DFT results

| formula | space group | case | theory | remark | result |
|---|---|---|---|---|---|
| Ti2SiC | P63/mmc | - | linear response in r2SCAN | - | electron-phonon coupling constant λ 0.37 |
| YZrIr4 | F-43m | - | r2SCAN | - | formation enthalpy -0.79 eV/atom |
| Ho1 Sb2 Se6 Tl3 | C2/m, No. 12 | - | r2SCAN+rVV10 | 4f levels left out | energy above the convex hull 5 meV/atom; crystal density 7.32 g cm⁻³; formation energy with SOC -0.758 eV/atom |
| Ca-Ru-Ni compound CaRu2Ni3 | P6/mmm, No. 191 | - | SevenNet-0 (machine-learned potential) | - | average volume per atom 14.9 Å³/atom |
| Ti3CrCo6Si2 (titanium chromium cobalt silicide) | P3m1, No. 156 | double counting: fixed, bands: pbesol, kelvin: 600 | PBEsol+DMFT at 600 K with a fixed double counting | - | spectral weight on magnetic ions normalised to the total at the poorer edge of the DMFT energy gap, assigned 0 if there is no gap or a broad band sets it 0.00 % |
| AgCuIn2S4 (silver copper indium sulfide) | I-4, No. 82 | n-type conduction | r2SCAN + SOC | The undoped crystal's own electrons and holes change the coefficient by 10 μV/K or more up to 10¹⁸ per cm³ at 600 K and up to 10¹⁹ at 900 K, and the second set's often at heavier doping and lower temperature too. Those values hang on the gap, and on giving electrons and holes the same relaxation time. r2SCAN usually makes a gap too narrow. HSE06 gives these bands a gap of 1.26 eV | maximum power factor per unit relaxation time (PF/τ) at 300 K 1.2 ×10¹⁰ W/(m K² s); maximum power factor per unit relaxation time (PF/τ) at 600 K 3.3 ×10¹⁰ W/(m K² s); maximum power factor per unit relaxation time (PF/τ) at 900 K 6.2 ×10¹⁰ W/(m K² s) |
| BaLaNO | R3m | (11-20) surface, 11.3 Å film | PBEsol | - | surface formation energy 0.81 J m⁻² |
| VFe4AlSi2 (vanadium iron aluminum silicide) | R-3m, No. 166 | - | r2SCAN | - | energy separation between the two highest valence bands 0.00 eV |
| S2 Te3 Zn5 | Imm2, No. 44 | - | r2SCAN | - | crystal density 5.208 g cm⁻³; average nearest-neighbor distance 2.454 Å; lattice parameter a 4.127 Å; unit cell dimension b 20.73 Å; c 5.768 Å; average Zn-site bond length (4 nearest neighbors) 2.528 Å |
| HfGe (hafnium germanide) | Cmcm, No. 63 | - | r2SCAN | - | Hf 5d contribution to N(EF) in states per eV per Hf atom 0.42; Ge 4s contribution to N(EF) in states per eV per Ge atom 0.029; Ge 4p contribution to N(EF) in states per eV per Ge atom 0.12 |
| SnZrBr6 (tin zirconium bromide) | C2/m, No. 12 | - | rev-vdW-DF2 | - | average volume per atom 32.9 Å³/atom |
| K3Bi3SnO8 (potassium bismuth tin oxide) | R-3m, No. 166 | - | r2SCAN shifted to the HSE06 gap + SOC | - | computed absorption onset relative to the band gap 1.02 eV; direct optical absorption onset E_onset at 10 μm⁻¹ 3.42 eV; 589 nm absorption coefficient due to k-conserving transitions 0.00 per μm; limiting efficiency of a 0.5-micrometre-thick solar cell based on the direct absorption spectrum 4.1 % |